We ran r²SCAN+U on InPuBr4 (space group C2/c) and found that its E above hull is 17 meV/atom and its density is 5.00 g/cm³.

When CsCe(SeO4)2 (space group P-3) is calculated with DFT-r2SCAN, the in-plane electron effective mass m*ab is 11 m0.

When ordered Ta0.5Nb0.5RhSn (space group Pm) is calculated with DFT-r2SCAN, the single-crystal elastic constant C11 is 275 GPa, the single-crystal elastic constant C12 is 120 GPa, the single-crystal elastic constant C13 is 130 GPa, the single-crystal elastic constant C22 is 275 GPa, the single-crystal elastic constant C23 is 130 GPa and the single-crystal elastic constant C33 is 265 GPa.

We ran DFT-r2SCAN on Mg5Cu (space group P4/mmm) and found that its compression modulus is 46 GPa.